First-principles data

Calculations on SnGe (Imm2) with DFT-LDA (remark: without LO-TO splitting) yield a top zone-centre optical mode of 253 cm^-1.
With r2SCAN+rVV10, we obtain for fcc Rh(110)/orthorhombic ZnSiN2(010) a shortest film–substrate distance of 2.02 Å and an interface dipole potential of -0.41 eV.
Calculations on La6CoIrPt2 (R3) with r2SCAN meta-GGA yield a maximum ρλ over the transport axes of 38.3 ×10⁻¹⁶ Ω m².
With r2SCAN meta-GGA, we obtain for Sc6Ni2Sb (Immm) a PDOS(EF) of scandium 3d orbitals per eV per atom of Sc of 0.80, a PDOS(EF) of nickel 3d orbitals per eV per atom of Ni of 0.32, a PDOS(EF) of antimony 5s orbitals per eV per atom of Sb of 0.022 and a PDOS(EF) of antimony 5p orbitals per eV per atom of Sb of 0.16.
Calculations on Fr3Am(PO4)2 (P-3m1) with r2SCAN meta-GGA yield a magnetic moment per atom of 0.00 μB/atom.
Calculations on K2LiBO3 (C2) with r2SCAN meta-GGA yield a dimensionless Fröhlich coupling strength for electrons of 4.23, an Eb (electron polaron) of 179 meV, a conduction-band polaron mass of 1.5 m_e, a hole polaron coupling constant (Froehlich alpha) of 18.2 and an average longitudinal optical (LO) phonon energy of 40 meV.
Calculations on SnMgS2 (I-42d) with DFT (PBEsol) yield an average electron effective mass of 0.50 m_e.
With r2SCAN meta-GGA, we obtain for Ti2VO5 (Cmcm) a compression modulus of 191 GPa.